DFT results

Calculations on a-Si$_6$Se$_{94}$ (at.%) with r2SCAN+rVV10 (remark: a learned potential made the glass; this method failed its lab check; its conductivities tend to be low) yield a κ$_{AF}$ at 100 K of 0.124 W/(m·K), a κ$_{AF}$ at 150 K of 0.130 W/(m·K), a κ$_{AF}$ at 200 K of 0.132 W/(m·K), a κ$_{AF}$ at 250 K of 0.133 W/(m·K), a κ$_{AF}$ at 400 K of 0.135 W/(m·K) and a κ$_{AF}$ at 500 K of 0.135 W/(m·K).
Calculations on amorphous Al60La24Ca16 oxide with r2SCAN+rVV10 (remark: a learned potential made the glass; this method failed its lab check; its conductivities tend to be low) yield a κ$_{AF}$ at 100 K of 0.425 W/(m·K), a κ$_{AF}$ at 150 K of 0.605 W/(m·K), a κ$_{AF}$ at 200 K of 0.732 W/(m·K), a κ$_{AF}$ at 250 K of 0.821 W/(m·K), a κ$_{AF}$ at 400 K of 0.966 W/(m·K) and a κ$_{AF}$ at 500 K of 1.01 W/(m·K).
With r2SCAN+rVV10, we obtain for a-SiO$_2$–Al$_2$O$_3$–La$_2$O$_3$–B$_2$O$_3$ (70.1 mol% SiO$_2$, 14.9 mol% Al$_2$O$_3$, 11.7 mol% La$_2$O$_3$, 3.2 mol% B$_2$O$_3$) (remark: a learned potential made the glass; this method failed its lab check; its conductivities tend to be low) a κ$_{AF}$ at 600 K of 0.897 W/(m·K).
Calculations on a-ZnO–In$_2$O$_3$–Al$_2$O$_3$ (78.8 mol% ZnO, 15.2 mol% In$_2$O$_3$, 6.1 mol% Al$_2$O$_3$) with r2SCAN+rVV10 (remark: a learned potential made the glass; this method failed its lab check; its conductivities tend to be low) yield a κ$_{AF}$ at 600 K of 0.861 W/(m·K).
With r2SCAN+rVV10, we obtain for amorphous As26In12Te62 (remark: a learned potential made the glass; this method failed its lab check; its conductivities tend to be low) a κ$_{AF}$ at 600 K of 0.136 W/(m·K).
Calculations on a-Ge$_{13}$Te$_{52}$S$_{35}$ (at.%) with r2SCAN+rVV10 (remark: a learned potential made the glass; this method failed its lab check; its conductivities tend to be low) yield a κ$_{AF}$ at 100 K of 0.121 W/(m·K), a κ$_{AF}$ at 150 K of 0.128 W/(m·K), a κ$_{AF}$ at 200 K of 0.130 W/(m·K), a κ$_{AF}$ at 250 K of 0.132 W/(m·K), a κ$_{AF}$ at 400 K of 0.133 W/(m·K) and a κ$_{AF}$ at 500 K of 0.134 W/(m·K).
With r2SCAN+rVV10, we obtain for a-SiO$_2$–Al$_2$O$_3$–B$_2$O$_3$ (89.5 mol% SiO$_2$, 6.6 mol% Al$_2$O$_3$, 3.9 mol% B$_2$O$_3$) (remark: a learned potential made the glass; the cells have voids; this method failed its lab check; its conductivities tend to be low) a κ$_{AF}$ at 600 K of 1.08 W/(m·K).
Calculations on amorphous Mg39Al35Si26 oxide with r2SCAN+rVV10 (remark: a learned potential made the glass; this method failed its lab check; its conductivities tend to be low) yield a κ$_{AF}$ at 100 K of 0.547 W/(m·K), a κ$_{AF}$ at 150 K of 0.825 W/(m·K), a κ$_{AF}$ at 200 K of 1.02 W/(m·K), a κ$_{AF}$ at 250 K of 1.16 W/(m·K), a κ$_{AF}$ at 400 K of 1.39 W/(m·K) and a κ$_{AF}$ at 500 K of 1.46 W/(m·K).
With r2SCAN+rVV10, we obtain for amorphous Hf53Ta25Si22 oxide (remark: a learned potential made the glass; this method failed its lab check; its conductivities tend to be low) a κ$_{AF}$ at 100 K of 0.332 W/(m·K), a κ$_{AF}$ at 150 K of 0.450 W/(m·K), a κ$_{AF}$ at 200 K of 0.539 W/(m·K), a κ$_{AF}$ at 250 K of 0.605 W/(m·K), a κ$_{AF}$ at 400 K of 0.720 W/(m·K) and a κ$_{AF}$ at 500 K of 0.759 W/(m·K).
Calculations on a-Ge$_{28}$Sb$_{16}$Te$_{29}$Se$_{27}$ (at.%) with r2SCAN+rVV10 (remark: a learned potential made the glass; this method failed its lab check; its conductivities tend to be low) yield a κ$_{AF}$ at 600 K of 0.151 W/(m·K).
With r2SCAN+rVV10, we obtain for a-SiO$_2$–P$_2$O$_5$–Al$_2$O$_3$ (75.8 mol% SiO$_2$, 15.5 mol% P$_2$O$_5$, 8.7 mol% Al$_2$O$_3$) (remark: a learned potential made the glass; the cells have voids; this method failed its lab check; its conductivities tend to be low) a κ$_{AF}$ at 600 K of 1.03 W/(m·K).
Calculations on amorphous Al79Si16Ti5 oxide with r2SCAN+rVV10 (remark: a learned potential made the glass; this method failed its lab check; its conductivities tend to be low) yield a κ$_{AF}$ at 100 K of 0.530 W/(m·K), a κ$_{AF}$ at 150 K of 0.832 W/(m·K), a κ$_{AF}$ at 200 K of 1.06 W/(m·K), a κ$_{AF}$ at 250 K of 1.23 W/(m·K), a κ$_{AF}$ at 400 K of 1.52 W/(m·K) and a κ$_{AF}$ at 500 K of 1.62 W/(m·K).